{"formula": "CaAl2Te4", "sg": "P4/nbm, no. 125", "case": "interstitial Te (Te_{i}), under the most favorable growth conditions for the defect", "xc": "r²SCAN+rVV10 with HSE06 band edges", "formation energy with the Fermi level at midgap [eV]": 1.29}
{"formula": "CaAl2O4", "sg": "P21/m", "case": "Al on Ca's site, in the growth that favours it most", "xc": "r²SCAN with HSE06 band edges", "formation energy with the Fermi level at midgap [eV]": 1.96}
{"formula": "CuAu-ordered Ga0.5Al0.5As", "case": "Si on the Ga site (Si_{Ga}), under the most favorable growth conditions for the defect", "xc": "r²SCAN with HSE06 band edges", "formation energy with the Fermi level at midgap [eV]": 0.39}
{"formula": "BaIn2O4", "sg": "P2_1/c, no. 14", "case": "H interstitial (H_{i}), under the most favorable growth conditions for the defect", "xc": "r²SCAN with HSE06 band edges", "formation energy with the Fermi level at midgap [eV]": -0.35}
{"formula": "BaMgO2", "sg": "P4/nmm, no. 129", "case": "interstitial Mg (Mg_{i}), under the most favorable growth conditions for the defect", "xc": "r²SCAN with HSE06 band edges", "remark": "further charges may be stable", "formation energy with the Fermi level at midgap [eV]": 0.21}
{"formula": "SrMgSi", "sg": "Pnma", "case": "Sr on Mg's site, in the growth that favours it most", "xc": "r²SCAN with HSE06 band edges", "formation energy with the Fermi level at midgap [eV]": 0.62}
{"formula": "LiAlGe", "sg": "F-43m", "case": "interstitial Ge, in the growth that favours it most", "xc": "r²SCAN with HSE06 band edges", "remark": "further charges may be stable", "formation energy with the Fermi level at midgap [eV]": 3.02}
{"formula": "Zn4Se3S", "sg": "R3m", "case": "S on Zn's site, site 3a at 0 0 0, in the growth that favours it most", "xc": "r²SCAN with HSE06 band edges", "formation energy with the Fermi level at midgap [eV]": 2.52}
{"formula": "Al2Se3", "sg": "Cc", "case": "N on Se's site, site 4a at 0.36 0.41 0.12, in the growth that favours it most", "xc": "r²SCAN with HSE06 band edges", "remark": "further charges may be stable", "formation energy with the Fermi level at midgap [eV]": 0.81}
{"formula": "ordered KMgAs0.5P0.5", "sg": "P4mm, no. 99", "case": "Li on the Mg site (Li_{Mg}), under the most favorable growth conditions for the defect", "xc": "r²SCAN+rVV10 with HSE06 band edges", "remark": "further charges may be stable", "formation energy with the Fermi level at midgap [eV]": -0.05}
{"formula": "Cd2SnGeP4", "sg": "I-4", "case": "Sn on Ge's site, in the growth that favours it most", "xc": "r²SCAN with HSE06 band edges", "formation energy with the Fermi level at midgap [eV]": 0.07}
{"formula": "MgGa2SiN4", "sg": "I-42m", "case": "Mg on Ga's site, in the growth that favours it most", "xc": "r²SCAN with HSE06 band edges", "remark": "further charges may be stable", "formation energy with the Fermi level at midgap [eV]": 0.67}
{"formula": "CsAsSe2", "sg": "Pbca, no. 61", "case": "Se-on-As antisite (Se_{As}), under the most favorable growth conditions for the defect", "xc": "r²SCAN+rVV10 with HSE06 band edges", "formation energy with the Fermi level at midgap [eV]": 0.72}
{"formula": "TiFeIrAl", "sg": "F-43m, no. 216", "case": "vacant Ir site (Va_{Ir}), under the most favorable growth conditions for the defect", "xc": "r²SCAN with HSE06 band edges", "formation energy with the Fermi level at midgap [eV]": 0.68}
{"formula": "Ag2GaBO4", "sg": "I-4", "case": "Sr on Ag's site, site 2a at 0 0 0, in equilibrium with the phases into which the crystal would decompose", "xc": "r²SCAN with HSE06 band edges", "remark": "further charges may be stable", "formation energy with the Fermi level at midgap [eV]": 1.46}
{"formula": "ordered Ga0.5Al0.5P", "sg": "I-42d, no. 122", "case": "Co on the Ga site (Co_{Ga}), under the most favorable growth conditions for the defect", "xc": "r²SCAN with HSE06 band edges", "formation energy with the Fermi level at midgap [eV]": 1.42}
{"formula": "barium zincate", "sg": "P3_121, no. 152", "case": "vacant Ba site (Va_{Ba}), under the most favorable growth conditions for the defect", "xc": "r²SCAN with HSE06 band edges", "remark": "further charges may be stable", "formation energy with the Fermi level at midgap [eV]": 1.42}
{"formula": "sulvanite Cu3NbTe4", "sg": "P-43m, no. 215", "case": "N on the Te site (N_{Te}), under the most favorable growth conditions for the defect", "xc": "r²SCAN+rVV10 with HSE06 band edges", "formation energy with the Fermi level at midgap [eV]": 2.28}
{"formula": "RuAsTe", "sg": "P2_1/c, no. 14", "case": "H interstitial (H_{i}), under the most favorable growth conditions for the defect", "xc": "r²SCAN with HSE06 band edges", "formation energy with the Fermi level at midgap [eV]": 1.48}
{"formula": "wurtzite silicon carbide", "case": "P on the Si site (P_{Si}), under the most favorable growth conditions for the defect", "xc": "r²SCAN with HSE06 band edges", "remark": "further charges may be stable", "formation energy with the Fermi level at midgap [eV]": 0.31}
{"formula": "C11H16Cl3N5Pd", "sg": "P-1", "case": "S on Cl's site, site 2i at 0.05 0.89 0.79, in equilibrium with the phases into which the crystal would decompose", "xc": "r²SCAN+rVV10 with HSE06 band edges", "formation energy with the Fermi level at midgap [eV]": 0.59}
{"formula": "lanthanum zirconate pyrochlore", "case": "N on the O site (N_{O}), Wyckoff position 48f (0.42, 0.12, 0.12), at the chemical potential limit most favorable to the defect", "xc": "r²SCAN with HSE06 band edges", "formation energy with the Fermi level at midgap [eV]": 1.30}
{"formula": "CaZnO2", "sg": "Pna21", "case": "Al on Zn's site, in the growth that favours it most", "xc": "r²SCAN with HSE06 band edges", "formation energy with the Fermi level at midgap [eV]": -0.98}
{"formula": "CsMgH3", "sg": "R-3m", "case": "interstitial Cu, in equilibrium with the phases into which the crystal would decompose", "xc": "r²SCAN with HSE06 band edges", "formation energy with the Fermi level at midgap [eV]": 1.07}
{"formula": "Sb2(SO4)3", "sg": "P21/c", "case": "O vacancy, site 4e at 0.21 0.06 0.07, in the growth that favours it most", "xc": "r²SCAN with HSE06 band edges", "remark": "further charges may be stable", "formation energy with the Fermi level at midgap [eV]": 0.78}
{"formula": "CdSb-type zinc monoantimonide", "case": "Ge on the Sb site (Ge_{Sb}), under the most favorable growth conditions for the defect", "xc": "r²SCAN with HSE06 band edges", "formation energy with the Fermi level at midgap [eV]": 0.18}
{"formula": "delafossite copper aluminum oxide", "sg": "R-3m, no. 166", "case": "Mg on the Al site (Mg_{Al}), under the most favorable growth conditions for the defect", "xc": "r²SCAN with HSE06 band edges", "remark": "further charges may be stable", "formation energy with the Fermi level at midgap [eV]": -0.49}
{"formula": "CaO2", "sg": "C2/c", "case": "O vacancy, in equilibrium with the phases into which the crystal would decompose", "xc": "r²SCAN with HSE06 band edges", "formation energy with the Fermi level at midgap [eV]": 0.35}
{"formula": "chalcopyrite magnesium germanium arsenide", "case": "Ge-on-Mg antisite (Ge_{Mg}), under the most favorable growth conditions for the defect", "xc": "r²SCAN with HSE06 band edges", "formation energy with the Fermi level at midgap [eV]": 1.22}
{"formula": "bismuth telluride", "sg": "C2/m, no. 12", "case": "Sn on the Bi site (Sn_{Bi}), 4i site, fractional coordinates 0.23, 0, 0.69, growth regime where this defect forms most readily", "xc": "r²SCAN+rVV10 with HSE06 band edges", "formation energy with the Fermi level at midgap [eV]": 1.11}
{"formula": "Zn4P6ON12", "sg": "I-43m, no. 217", "case": "Al on the Zn site (Al_{Zn}), Δμ from equilibrium with the host's decomposition products", "xc": "r²SCAN with HSE06 band edges", "formation energy with the Fermi level at midgap [eV]": 1.38}
{"formula": "β-vanadium pentoxide", "sg": "P2_1/m, no. 11", "case": "vacant vanadium site (Va_{V}), 2e site (0.74, 0.25, 0.22), in equilibrium with the decomposition products of the host", "xc": "r²SCAN+rVV10 with HSE06 band edges", "formation energy with the Fermi level at midgap [eV]": 5.00}